Compound; Symmetry; Functional; Result
Hf1 O6 Ru1 Sr2; I4/m; PBE+rVV10L; "unit cell volume (20 atoms) 260.1 Å³; volume per atom 13.01 Å³"
ordered K2CuAs0.5Sb0.5; Amm2; PBEsol+D3; "unit cell volume 445.0 Å³; number of atoms in the cell 16"
Cl6 Nb1 Rb2 V1; P-3m1; r2SCAN+U+rVV10; "unit cell volume 255.8 Å³; number of atoms in the cell 10"
PbCdF4; P4/mmm; r2SCAN meta-GGA; "unit cell volume 90.00 Å³; number of atoms in the cell 6; volume per atom 15.00 Å³"
θ-Ga2Cu; P4/mmm; PET-OMat-S (machine-learned potential); "unit cell volume (3 atoms) 51.14 Å³; volume per atom 17.05 Å³"
InGa2P3; Cmc21; PET-OMAD-S (machine-learned potential); unit cell volume (Z = 4) 522.6 Å³
Sr2AlSi2O6N; P-421m; r2SCAN meta-GGA; "unit cell volume 319.9 Å³; number of formula units Z 2"
As1 Ba3 N1; Pnma; r2SCAN meta-GGA; "unit cell volume (Z = 4) 629.2 Å³; volume per atom 31.46 Å³"
Fe1 Ge3 Mn4; P-31m; r2SCAN meta-GGA; "unit cell volume (16 atoms) 221.8 Å³; volume per atom 13.86 Å³"
Al1 Cd2 Cu1 Se4; I-42m; r2SCAN+rVV10; "unit cell volume 394.7 Å³; number of formula units Z 2"
Al2 Ga3 N4 Sb1; R3m; HSE06 hybrid DFT; unit cell volume (hexagonal axes, 30 atoms) 416.9 Å³
Mg12 Tc1 Te16 Zn3; I-43m; r2SCANh; "unit cell volume 2099 Å³; number of atoms in the cell 64"
Li1 Mg3 Pd18 W2; I4mm; DFT (PBEsol); "unit cell volume (Z = 2) 704.5 Å³; volume per atom 14.68 Å³"
O4 Rh1 Sb1; P2/c; r2SCAN meta-GGA; unit cell volume (12 atoms) 132.2 Å³
C1 Mo1; Cmcm; r2SCAN-L; "unit cell volume 90.60 Å³; number of atoms in the cell 8"
Al3 Cu1 Ga2 Mg3; P-62m; DFT (PBEsol); "unit cell volume (9 atoms) 155.5 Å³; volume per atom 17.28 Å³"